Simulation summary

We ran r2SCAN on orthorhombic La2CoGe3 (space group Fmmm, orthorhombic) and found that its unit cell volume (Z = 8) is 1082 Å³.